La3MnAl3Ge2 (P-62m) by r2SCAN -> resistivity times mean free path along worst axis 44.8 ×10⁻¹⁶ Ω m²
Ba2ZnTeO6 (Fm-3m) by HSE06 -> calculated least direct gap 2.67 eV
CrCo5As (P4/mmm) by r2SCAN -> quadrupole coupling size (As) 43.1 MHz, highest NQR line (As) 21.5 MHz
FeAs2 (Pnnm), S on As's site, in the growth that favours it most by r²SCAN with HSE06 band edges (remark: further charges may be stable) -> formation energy with Fermi level at valence band top (charge +1) -0.35 eV
SiAs (Cmc21) by r²SCAN+rVV10 -> electron mass (along b) 0.30 m_e, electron mass (along a) 0.44 m_e, electron mass (along c) 0.55 m_e
Sr2AgP (R-3m) by rMS-RPBEl -> volume 35 Å³/atom
Ba2CdS2I2 (I4/mmm) by HSE06 -> calculated band gap 1.0 eV
Ti2AuGa3 (Imm2) by r2SCAN -> shear modulus 65.0 GPa, Young's modulus 168 GPa, Poisson ratio 0.29, density 8.75 g/cm³, hydrostatic bulk modulus 130 GPa, universal anisotropy index 0.14
Rb3GdBr6 (C2/c) by r2SCAN (remark: the magnetic order is undecided) -> net magnetic moment 0.7 μB/atom
YPt2Sn (P63/mmc) by r2SCAN -> calculated band gap 0.0 eV
Au8GaAl2 (C2/m) by r2SCAN -> formation energy -0.2 eV/atom
TiF4 (I4/mmm) by r²SCAN+rVV10 -> exfoliation energy 26.6 meV/Å², exfoliation energy 80 meV/atom, layer ionisation energy 11.38 eV, layer electron affinity 7.58 eV
SrRh2Sn2 (I4/mmm) by r2SCAN -> states at the Fermi level per eV per atom of its element (Sr 4d) 0.25, states at the Fermi level per eV per atom of its element (Rh 4d) 0.34, states at the Fermi level per eV per atom of its element (Sn 5s) 0.032, states at the Fermi level per eV per atom of its element (Sn 5p) 0.25
K2PdRh2O6 (C2/m) by r2SCAN -> calculated least direct gap 1.23 eV
SrZn2As2 (P-3m1) by r²SCAN with spin–orbit coupling (remark: The undoped crystal's own electrons and holes change the coefficient by 10 μV/K or more up to 10¹⁹ per cm³ at 900 K, and the second set's often at heavier doping and lower temperature too. Those values hang on the gap, and on giving electrons and holes the same relaxation time. r2SCAN usually makes a gap too narrow. HSE06 gives these bands a gap of 1.05 eV) -> undoped Seebeck coefficient (a, 300 K) -522 μV/K, undoped Seebeck coefficient (a, 600 K) -352 μV/K, undoped Seebeck coefficient (a, 900 K) -271 μV/K, undoped Seebeck coefficient (c, 300 K) 1161 μV/K, undoped Seebeck coefficient (c, 600 K) 727 μV/K, undoped Seebeck coefficient (c, 900 K) 532 μV/K
rhombohedral PdCoO2(0001)/stannite-type Ag2ZnSnS4(103) by r²SCAN+rVV10 -> shortest distance across 2.27 Å, interface dipole -0.76 eV